Simulation summary

r2SCAN+U predicts that LaMnGeO5 [P-1] has a Neel temperature of 23 K, a mean-field transition temperature T_MF of 40 K, a Weiss temperature of 31 K, a spin-wave bandwidth of 9.1 meV, a maximum magnon propagation speed of 0.92 km/s and a minimum spin-wave velocity of 0.41 km/s.